Crystal & Symmetry & Case & Theory & Result \\
\hline
bixbyite Sc$_{2}$O$_{3}$ & - & scandium self-interstitial (Sc$_{i}$) & r2SCAN with HSE06 band edges & ε(0/−) − E$_{v}$ 5.21 eV; E$_{c}$ − ε(0/−) 0.48 eV \\
rhombohedral Bi$_{2}$PoSe$_{2}$ & R3m & two-dimensional (2D) nanosheet, 1-layer slab & r2SCAN+rVV10 & calculated minimum direct band gap 1.123 eV \\
Rb3TaTeSe3 & R3m & - & r2SCAN+rVV10 shifted to the HSE06 gap & long-wavelength index of refraction 2.15; ε$_{inf}$ 4.62; refractive index at a wavelength of 589 nm 2.33; long-wavelength birefringence 0.021; birefringence (λ = 589 nm) 0.047; Abbe number (ν$_{d}$) 7.0 \\
monoclinic CaAgScS$_{3}$ & P2$_{1}$/m & lanthanum-for-calcium substitution (LaCa) & r2SCAN with HSE06 band edges & ε(+/0) − E$_{v}$ 1.54 eV; E$_{c}$ − ε(+/0) 0.02 eV \\
β-NaFeO2-type MgSiN$_{2}$ & - & - & r2SCAN+D4 & lowest zone-centre optic mode frequency (negative when imaginary) 223.6 cm^-1; one-third of the trace of the high-frequency dielectric tensor 4.065; orientationally averaged refractive index in the long-wavelength limit 2.016 \\
hexagonal Hf$_{2}$NiAl$_{3}$ & P6$_{3}$/mmc & - & r2SCAN & absorptive part of the interband relative permittivity at 3 eV 15; absorptive part of the interband relative permittivity at 5 eV 9.1 \\
Y4Se5S & C2/m & - & r2SCAN+rVV10 & formation energy from the elements -2.1 eV atom⁻¹ \\
cubic LaCeBe$_{26}$ & F432 & - & r2SCAN & formation energy from the elements -0.1 eV atom⁻¹ \\